Calculated properties

ZnCd2MgSe4(11-20) surface in P3m1, 4.2 Å thick film by DFT-r2SCAN => surface ionisation energy 6.32 eV
CrMoNb2 in P4/mmm by DFT-r2SCAN => electric field gradient Vzz at Nb -0.19 ×10²¹ V/m², EFG asymmetry (Nb) 0.00, magnitude of the Nb quadrupole coupling constant 1.50 MHz, position of the highest-frequency peak in the niobium NQR spectrum 0.250 MHz, electric field gradient Vzz at Cr -1.01 ×10²¹ V/m², EFG asymmetry (Cr) 0.00
CaP (calcium monophosphide) in P-6m2 by DFT-r2SCAN => mean atoms-in-molecules (AIM) charge on Ca 1.42 e, mean atoms-in-molecules (AIM) charge on P -1.42 e
BeHF in I212121 by HSE06+BSE => binding energy of the first direct exciton 1.659 eV, lowest optically allowed excitonic transition energy 6.184 eV, n at 589 nm including e–h interaction 1.562
Cr3Ga/AlN(0001) Schottky contact by DFT-r2SCAN => specific interface energy γi 2.66 J/m2
LiKSb2Se4 in Cmcm by r2SCAN+rVV10 => normalized first moment of the occupied Se 4p projected density of states about the VBM -2.60 eV
Rh3TaZr2 in Immm by DFT-r2SCAN => 44 component of the elastic stiffness tensor in Voigt notation 106 GPa, 55 component of the elastic stiffness tensor in Voigt notation 45.1 GPa, 66 component of the elastic stiffness tensor in Voigt notation 81.3 GPa
monoclinic praseodymium aluminum borate(11-1) surface, terminated by 2 O over O, Al, O and B3O2, from the bulk band edges by DFT-HSE06 (remark: 4f levels left out) => surface ionisation energy 8.34 eV